First-principles data

Task: estimate the r²SCAN+rVV10 result for C₁₁H₁₀BrF₃N₂O₃S in P1̄.
Answer: S-site Vzz 3.27 ×10²¹ V/m², EFG asymmetry parameter η at the S site 0.05, S quadrupolar coupling magnitude 5.50 MHz, S NQR frequency ν_NQR (highest line) 2.75 MHz, Br-site Vzz 125 ×10²¹ V/m² and EFG asymmetry parameter η at the Br site 0.04

Task: estimate the DFT (r2SCAN) result for Bi2 Pd8 Zn1 in C2/m.
Answer: Zn-site Vzz -2.12 ×10²¹ V/m², EFG asymmetry parameter η at the Zn site 0.15, Zn quadrupolar coupling magnitude 6.27 MHz, Zn NQR frequency ν_NQR (highest line) 1.87 MHz, Bi-site Vzz -16.6 ×10²¹ V/m² and EFG asymmetry parameter η at the Bi site 0.13

Task: estimate the DFT (r2SCAN) result for La2 Pt4 Sb1 Sn3 in P4̄m2.
Answer: La-site Vzz -2.23 ×10²¹ V/m², EFG asymmetry parameter η at the La site 0.99, La quadrupolar coupling magnitude 11.1 MHz, La NQR frequency ν_NQR (highest line) 2.13 MHz, Sb-site Vzz -12.5 ×10²¹ V/m² and EFG asymmetry parameter η at the Sb site 0.00

Q: What does DFT (r2SCAN) give for Ga1 P1 Sc4 Se2 in P2/m?
A: The Ga-site Vzz is 6.78 ×10²¹ V/m², the EFG asymmetry parameter η at the Ga site is 0.19, the Ga quadrupolar coupling magnitude is 28.0 MHz, the Ga NQR frequency ν_NQR (highest line) is 14.1 MHz, the P-site Vzz is -0.48 ×10²¹ V/m² and the EFG asymmetry parameter η at the P site is 0.57.

Q: What does DFT (r2SCAN) give for Ag1 Pd6 Zn2 in Fmmm?
A: The Ag-site Vzz is -1.27 ×10²¹ V/m², the EFG asymmetry parameter η at the Ag site is 0.73, the Zn-site Vzz is -1.02 ×10²¹ V/m², the EFG asymmetry parameter η at the Zn site is 0.34, the Zn quadrupolar coupling magnitude is 3.00 MHz and the Zn NQR frequency ν_NQR (highest line) is 0.880 MHz.

Q: What does DFT (r2SCAN) give for Sr2Au5Ga3 in P-4m2?
A: The Sr-site Vzz is 1.48 ×10²¹ V/m², the EFG asymmetry parameter η at the Sr site is 0.77, the Sr quadrupolar coupling magnitude is 10.9 MHz and the Sr NQR frequency ν_NQR (highest line) is 1.73 MHz.

Q: What does DFT (r2SCAN) give for Bi1 F8 Hg2 K1 in Pmmm?
A: The K-site Vzz is 1.59 ×10²¹ V/m², the EFG asymmetry parameter η at the K site is 0.43, the K quadrupolar coupling magnitude is 2.31 MHz, the K NQR frequency ν_NQR (highest line) is 1.19 MHz and the Bi-site Vzz is 15.7 ×10²¹ V/m².

Task: estimate the DFT (r2SCAN) result for LiEuCo4P4 in P4/mmm.
Answer: Li-site Vzz -0.06 ×10²¹ V/m², EFG asymmetry parameter η at the Li site 0.00, Li quadrupolar coupling magnitude 0.059 MHz, Li NQR frequency ν_NQR (highest line) 0.029 MHz, Eu-site Vzz -4.00 ×10²¹ V/m² and EFG asymmetry parameter η at the Eu site 0.00

Q: What does r²SCAN+rVV10 give for Cs2 I6 Na3 Tl1 in C2/m?
A: The Cs-site Vzz is -5.95 ×10²¹ V/m², the EFG asymmetry parameter η at the Cs site is 0.26, the Cs quadrupolar coupling magnitude is 0.493 MHz, the Cs NQR frequency ν_NQR (highest line) is 0.105 MHz, the Tl-site Vzz is -4.10 ×10²¹ V/m² and the EFG asymmetry parameter η at the Tl site is 0.58.

Task: estimate the DFT (r2SCAN) result for Al3 Hf1 Ir2 Ni1 Ti2 in Amm2.
Answer: Ti-site Vzz 3.67 ×10²¹ V/m² and EFG asymmetry parameter η at the Ti site 0.28

Q: What does DFT (r2SCAN) give for C2 Ga1 Nb4 S1 in P6̄m2?
A: The S-site Vzz is 3.81 ×10²¹ V/m², the EFG asymmetry parameter η at the S site is 0.00, the S quadrupolar coupling magnitude is 6.39 MHz and the S NQR frequency ν_NQR (highest line) is 3.20 MHz.

Task: estimate the DFT (r2SCAN) result for Y2PtAu3Al4 in P-4m2.
Answer: Y-site Vzz 2.90 ×10²¹ V/m² and EFG asymmetry parameter η at the Y site 0.29

Q: What does r²SCAN+rVV10 give for Rb2AsP2 in Fmmm?
A: The As-site Vzz is -18.8 ×10²¹ V/m², the EFG asymmetry parameter η at the As site is 0.68, the As quadrupolar coupling magnitude is 142 MHz, the As NQR frequency ν_NQR (highest line) is 76.2 MHz, the P-site Vzz is -7.06 ×10²¹ V/m² and the EFG asymmetry parameter η at the P site is 0.95.

Task: estimate the r²SCAN+rVV10 result for BaLaGaS4 in P21/m.
Answer: Ba-site Vzz -5.75 ×10²¹ V/m², EFG asymmetry parameter η at the Ba site 0.49, Ba quadrupolar coupling magnitude 32.8 MHz, Ba NQR frequency ν_NQR (highest line) 17.1 MHz, La-site Vzz -10.1 ×10²¹ V/m² and EFG asymmetry parameter η at the La site 0.96

Task: estimate the DFT (r2SCAN) result for Ba2 Br1 O3 Tl1 in P4/nmm.
Answer: Tl-site Vzz 6.66 ×10²¹ V/m², EFG asymmetry parameter η at the Tl site 0.00, Br-site Vzz 3.40 ×10²¹ V/m², EFG asymmetry parameter η at the Br site 0.00, Br quadrupolar coupling magnitude 25.4 MHz and Br NQR frequency ν_NQR (highest line) 12.7 MHz

Q: What does DFT (r2SCAN) give for Fe3RhIr3 in P63/m?
A: The Fe-site Vzz is -1.65 ×10²¹ V/m², the EFG asymmetry parameter η at the Fe site is 0.48 and the EFG asymmetry parameter η at the Rh site is 0.00.